We ran r²SCAN+rVV10 on Cs2PtC2(10-10) on a LaScO3(100) substrate and found that its interfacial work of separation is 0.36 J/m2, its shortest distance across the interface is 2.86 Å and its interfacial dipole shift is -1.23 eV. When P21/c Co2Al9(001) on Pm-3m Pd3Sn(100) is calculated with r²SCAN+rVV10, the interfacial work of separation is 5.15 J/m2, the shortest distance across the interface is 2.50 Å and the contact potential difference Φ(Co2Al9) − Φ(Pd3Sn) is -0.83 eV. We ran r²SCAN+rVV10 on Ru4Si3(010) on a SrZnF4(001) substrate (remark: this method failed a lab check: work of separation) and found that its interfacial work of separation is 0.617 J/m2. We ran r²SCAN+rVV10 on Te4O9(0001) on a RuSb2(110) substrate and found that its interfacial work of separation is 0.33 J/m2, its shortest distance across the interface is 2.87 Å and its interfacial dipole shift is -0.17 eV.